Simulation summary

hexagonal RuV<sub>3</sub>Hf<sub>2</sub> in P6<sub>3</sub>/mmc was studied in DFT-r2SCAN, where its absorptive part of the interband relative permittivity at 3 eV equals 19 and its absorptive part of the interband relative permittivity at 5 eV equals 9.0.
Within DFT-r2SCAN, monoclinic YSiF<sub>7</sub> in P2<sub>1</sub> is found to have a powder SHG coefficient of 0.17 pm/V, a maximum SHG coefficient d for parallel pump and harmonic polarizations of 0.35 pm/V and a Miller's delta of 0.127 pm/V.
Within DFT-r2SCAN, cubic Mn<sub>3</sub>V<sub>3</sub>C in Fd-3m is found to have a formation energy per atom of -0.2 eV atom⁻¹.
Within DFT-r2SCAN, orthorhombic Y<sub>6</sub>GeS<sub>4</sub> in Cmcm is found to have a partial DOS of Y 4d states at E<sub>F</sub> per eV and Y atom of 0.67, a partial DOS of Ge 4s states at E<sub>F</sub> per eV and Ge atom of 0.010, a partial DOS of Ge 4p states at E<sub>F</sub> per eV and Ge atom of 0.094 and a partial DOS of S 3p states at E<sub>F</sub> per eV and S atom of 0.059.
Within r2SCAN+rVV10, monoclinic KSbP<sub>2</sub>Se<sub>6</sub> in P2<sub>1</sub> is found to have a K/μ of 1.92, a longitudinal sound velocity v<sub>L</sub> of 2.74 km/s, a transverse acoustic velocity of 1.52 km/s, an average sound speed v<sub>avg</sub> of 1.69 km/s, a Θ<sub>D</sub> of 167 K and a minimum lattice contribution to the thermal conductivity of 0.35 W/(m·K).
cubic GaWMn<sub>2</sub> in Fm-3m was studied in DFT-r2SCAN, where its reflectance dip wavelength equals 530 nm and its reflectance at the dip equals 46 %.
Within DFT-r2SCAN, the O 1s core level of Bi2WO6 in Aea2 (reference: IrO2, in space group 136) is found to have a core-level binding energy referenced to the VBM of 528.14 eV, a binding energy shift ΔE<sub>B</sub> of -1.86 eV, a core-level shift in the initial-state approximation of -2.83 eV and a final-state contribution to the CLS of 0.97 eV.
Within DFT-HSE06, cubic BeO (beryllium oxide) in F-43m is found to have a theoretical bandgap energy of 8.7 eV. In experiments on BeO (P63mc), the band gap is 10.59 eV (ground-state structure, not zinc-blende).
Within PET-MAD-S 1.6 (machine-learned potential), cubic titanium disulfide in Fd-3m (shear strain of +1.12% between the [001] and [110] directions) is found to have an energy difference ΔE with respect to the unstrained lattice of 0.324 meV/atom and a shearing stress (τ) of 0.463 GPa.
monoclinic Cu<sub>3</sub>O<sub>2</sub>F<sub>2</sub> in P2<sub>1</sub>/c was studied in r2SCAN+U, where its NN Cu–O separation equals 1.89 Å and its NN Cu–F separation equals 1.97 Å.
Within r2SCAN+U, monoclinic In<sub>2</sub>MnF<sub>8</sub> in C2/m is found to have a largest sphere-integrated spin magnetic moment of 4.15 μB.
hexagonal Mo<sub>2</sub>NiN<sub>3</sub> in P6<sub>3</sub>/mmc was studied in DFT-r2SCAN, where its density equals 8.37 g/cm³, its cohesion energy equals 5.38 eV atom⁻¹ and its N(E<sub>F</sub>) equals 0.257 per eV per atom.